tetragonal AlZnCuNi(110) surface in P4mm, 8.2 Å slab by r²SCAN -> E$_{surf}$ 1.52 J/m²
monoclinic GeAsTe$_{3}$(10-1) surface in P2$_{1}$/m, Te termination above Te and Ge by r2SCAN+rVV10 -> E$_{surf}$ 0.22 J/m²
CoPtNi2Si5 in P3m1, (11-20) surface, 7.5 Å film by r²SCAN -> E$_{surf}$ 1.58 J/m²
Pr3Th5As8 in R-3m, (01-12) surface by r²SCAN -> E$_{surf}$ 0.80 J/m²
tetragonal In$_{4}$Rh$_{5}$Zr(110) surface in P4/mmm, 4.6 Å slab by PET-OMAD-S (machine-learned potential) -> E$_{surf}$ 1.25 J/m²
orthorhombic ScCuCsTe$_{3}$(011) surface in Cmcm by r2SCAN+rVV10 -> E$_{surf}$ 0.43 J/m²
monoclinic B$_{2}$SO$_{6}$(101) surface in P2$_{1}$/c by r2SCAN+rVV10 -> E$_{surf}$ 0.28 J/m²
Sr7ZnAl12O24Se2 in R3m, (01-12) surface by r²SCAN (remark: perhaps lowered by a distortion) -> E$_{surf}$ 1.21 J/m²